{"formula": "CuAl2-type FeSn2", "xc": "r2SCAN+SOC", "density of states within about 0.2 eV of the Fermi level [states/eV per atom]": 0.447, "largest spin moment on one atom [μB]": 2.160, "largest orbital moment on one atom, in size [μB]": 0.071, "lab value": "ordered moment = 1.6 μB (tetragonal, for Fe, neutron diffraction)"}
{"formula": "Pd2MgCu3", "sg": "P4/mmm", "xc": "DFT-r2SCAN", "density of states within about 0.2 eV of the Fermi level [states/eV per atom]": 0.309}
{"formula": "MgY3N", "sg": "Pm-3m", "xc": "OFR2", "density of states within about 0.2 eV of the Fermi level [states/eV per atom]": 1.073}
{"formula": "SnGe5", "sg": "P3m1", "case": "at 4.5 GPa", "xc": "DFT-r2SCAN", "density of states within about 0.2 eV of the Fermi level [states/eV per atom]": 0.022}
{"formula": "Ti5Pt", "sg": "Cmmm", "case": "+3% uniaxial strain along [010], other dimensions held", "xc": "DFT-r2SCAN", "density of states within about 0.2 eV of the Fermi level [states/eV per atom]": 1.115, "energy relative to the unstrained cell [meV/atom]": 8.126, "uniaxial stress, positive in tension [GPa]": 6.232}
{"formula": "V2Fe3Al", "sg": "P4/mmm", "xc": "AM05", "density of states within about 0.2 eV of the Fermi level [states/eV per atom]": 0.883, "spin polarisation near the Fermi level [%]": 53.54, "largest spin moment on one atom [μB]": 0.922}
{"formula": "BaRu2As2", "case": "thin film exposing the (101) face, about 8 Å thick (on the ordered crystal's own axes), with Sb for the outermost As", "xc": "DFT (LDA)", "density of states within about 0.2 eV of the Fermi level [states/eV per atom]": 1.013}
{"formula": "LuScMn4C4", "sg": "F222", "case": "+1.2% biaxial strain in the (001) plane", "xc": "DFT-HSE06", "density of states within about 0.2 eV of the Fermi level [states/eV per atom]": 0.290, "energy relative to the unstrained cell [meV/atom]": 3.688, "mean in-plane stress, positive in tension [GPa]": 4.599}